DFT results

Within DFT-HSE06, MgHg₃Te₄ [#38] is found to have a conventional cell volume of 559.2 Å³ and a number of formula units Z of 2. BaPt₄In₄ [#137] was studied in DFT-r2SCAN, where its cell volume (Z = 2) equals 410.4 Å³. Au₃AgCu₂ [#123] was studied in DFT (LDA) (remark: doubtful: it relaxed to a cell whose proportions differ from the given one's by over 8%), where its unit cell volume (6 atoms) equals 88.48 Å³. Within DFT (LDA), L12 TiIr3 [Pm-3m] is found to have a unit cell volume of 55.76 Å³ and a number of formula units Z of 1. HfZr [#187] was studied in DFT-r2SCAN, where its cell volume V (2 atoms) equals 45.86 Å³. Within r²SCAN-L, Ni₆Zn₂N [#225] is found to have a unit cell volume (36 atoms) of 386.3 Å³ and a volume per atom of 10.73 Å³. Sr₅O₂(AsO₃)(AsO₄) [#4] was studied in HSEsol, where its cell volume V (Z = 4) equals 1060 Å³. C₁₁H₁₂FIN₄O₃ [#1] was studied in r²SCAN+D3(BJ), where its volume of the conventional unit cell (Z = 1) equals 316.5 Å³. Within vdW-DF3-opt2, rhombohedral BiAlO3 [R3c] is found to have a unit-cell volume (hexagonal axes, 30 atoms) of 333.6 Å³ and a volume per atom of 11.12 Å³. PtHg2 [P4/mmm] was studied in DFT-r2SCAN, where its unit cell volume equals 67.02 Å³ and its number of formula units Z equals 1. BaCaHf₂O₆ [#225] was studied in MACE-MPA-0 (machine-learned potential), where its volume of the unit cell equals 573.5 Å³, its number of atoms in the cell equals 40 and its volume per atom equals 14.34 Å³. Bi₂SeS [#160] was studied in DFT-HSE06, where its unit cell volume (hexagonal axes, 12 atoms) equals 309.8 Å³ and its volume per atom equals 25.82 Å³. Within MS2, magnesium indium sulfide (MgIn₂S₄) [#111] is found to have a cell volume (Z = 1) of 176.2 Å³. Na₆Sn₂S₇ [#15] was studied in DFT-r2SCAN, where its volume of the conventional unit cell (60 atoms) equals 1480 Å³ and its volume per atom equals 24.66 Å³. Within DFT-PBEsol, Pb₃MgPtTe₅ [#160] is found to have a volume of the conventional unit cell (hexagonal axes, 30 atoms) of 866.2 Å³. ZnInGaGeN4 [Pm] was studied in PET-OMAD-S (machine-learned potential), where its volume of the conventional unit cell equals 99.11 Å³ and its number of formula units Z equals 1. Within DFT-PBEsol, Ta₂V₂WCr [#99] is found to have a volume of the conventional unit cell of 88.03 Å³, a number of formula units Z of 1 and a volume per atom of 14.67 Å³. Within PET-MAD-S 1.6 (machine-learned potential), Ge₂SnSe₂Te [#44] is found to have a conventional cell volume of 317.2 Å³ and a number of formula units Z of 2. Within r²SCAN+SOC, KCuSe [#63] is found to have a cell volume V (12 atoms) of 331.8 Å³ and a volume per atom of 27.65 Å³. SnSTe [P-6m2] was studied in PBE+D3(BJ), where its cell volume (Z = 2) equals 150.7 Å³. Ga3MoO6 [P21/m] was studied in r²SCAN+U, where its unit cell volume (Z = 2) equals 224.6 Å³. Within HSE06+D3, zinc aluminum telluride (ZnAl₂Te₄) [#62] is found to have a unit-cell volume (28 atoms) of 814.2 Å³ and a volume per atom of 29.08 Å³. CuCd₂GaS₄ [#8] was studied in DFT-r2SCAN, where its unit cell volume equals 349.9 Å³ and its number of atoms in the cell equals 16. Within PET-OMAD-S (machine-learned potential), PbGe [#186] is found to have a unit-cell volume of 126.7 Å³ and a number of atoms in the cell of 4. Within DFT-PBEsol, D019 Ti₃Ga is found to have a conventional cell volume of 125.4 Å³, a number of atoms in the cell of 8 and a volume per atom of 15.67 Å³. BaSnZr₂O₆ [#25] was studied in DFT-PBEsol, where its unit cell volume equals 145.2 Å³, its number of atoms in the cell equals 10 and its volume per atom equals 14.52 Å³. Within PET-OMat-S (machine-learned potential), IrCuAl₂ [#123] is found to have a unit-cell volume (4 atoms) of 54.15 Å³. Within r²SCAN+rVV10, C₁₅H₈Br₂O₃ [#2] is found to have a conventional cell volume of 650.7 Å³ and a number of atoms in the cell of 56. Within DFT-r2SCAN, CaHf₃N₄ [#194] is found to have a unit cell volume of 195.8 Å³ and a number of formula units Z of 2. Within r²SCAN+D3(BJ)-ATM, InGaP₂ [#65] is found to have a volume of the conventional unit cell (16 atoms) of 382.5 Å³. Pt4Ag2Se5S [Cm] was studied in DFT-r2SCAN, where its unit cell volume equals 492.8 Å³ and its number of formula units Z equals 2. Within PET-OMAD-S (machine-learned potential), Cu₂CdGeTe₄ [#82] is found to have a conventional cell volume of 451.0 Å³ and a number of atoms in the cell of 16.